DFT results

| compound | functional | remark | result |
|---|---|---|---|
| interface of β-Ga1.25Al0.75O3 with β-In0.25Al0.75GaO3 (substrate: β-Ga1.25Al0.75O3(−201)) | a dielectric-dependent hybrid+SOC | this method failed a lab check: barrier for holes | valence band offset of the first layer with respect to the second layer -0.225 eV |
| interface of Mg0.0625Cd0.9375S with Ga0.5625In0.4375As (substrate: InP(110)) | HSE06+SOC | - | valence band offset of the first layer with respect to the second layer -1.470 eV; calculated bandgap of the first layer 2.189 eV; calculated bandgap of the second layer 0.601 eV |
| interface of β-Ga2O3 with β-In0.5Al1.5O3 (substrate: β-Al0.5In0.25Ga1.25O3(010)) | a dielectric-dependent hybrid+SOC | this method failed a lab check: barrier for holes | valence band offset of the first layer with respect to the second layer 0.233 eV |
| Ge/MgS on GaAs(110) | HSE06+SOC | - | valence band offset of the first layer with respect to the second layer 3.316 eV; calculated bandgap of the first layer 0.711 eV; calculated bandgap of the second layer 4.532 eV |
| interface of aluminum antimonide with Mg0.0625Zn0.9375Te (substrate: AlSb(110)) | HSE06+SOC | - | valence band offset of the first layer with respect to the second layer 0.456 eV; calculated bandgap of the first layer 1.54 eV; calculated bandgap of the second layer 1.89 eV |
| interface of lead zirconate with Ca0.5Ba0.5HfO3 (substrate: PbZrO3(001)) | a dielectric-dependent hybrid+SOC | - | valence band offset of the first layer with respect to the second layer 1.190 eV; calculated bandgap of the first layer 3.495 eV; calculated bandgap of the second layer 6.079 eV |
| interface of gallium arsenide with Ge0.96875Si0.03125 (substrate: Ge(110)) | HSE06+SOC | - | valence band offset of the first layer with respect to the second layer -0.567 eV; calculated bandgap of the first layer 1.306 eV; calculated bandgap of the second layer 0.724 eV |
| interface of β-Ga0.5Al1.5O3 with β-Ga0.75Al1.25O3 (substrate: β-Ga0.5Al1.5O3(001)) | a dielectric-dependent hybrid+SOC | this method failed a lab check: barrier for holes | valence band offset of the first layer with respect to the second layer -0.092 eV |
| Al0.625Ga0.375N/AlN on In0.0625Al0.9375N(10−10) | HSE06+SOC | this method failed a lab check: barrier for holes | valence band offset of the first layer with respect to the second layer 0.363 eV |
| interface of gallium antimonide with Mg0.5625Hg0.4375Se (substrate: GaSb(110)) | HSE06+SOC | - | valence band offset of the first layer with respect to the second layer 1.52 eV; calculated bandgap of the first layer 0.593 eV; calculated bandgap of the second layer 1.48 eV |
| β-Al0.25Ga1.75O3/β-Al1.25In0.5Ga0.25O3 on β-Al1.25In0.5Ga0.25O3(001) | a dielectric-dependent hybrid+SOC | this method failed a lab check: barrier for holes | valence band offset of the first layer with respect to the second layer 0.177 eV |
| interface of LaIn0.5Ga0.5O3 with lanthanum gallate (substrate: SrTiO3(001)) | a dielectric-dependent hybrid+SOC | - | valence band offset of the first layer with respect to the second layer 0.077 eV; calculated bandgap of the first layer 5.512 eV; calculated bandgap of the second layer 5.777 eV |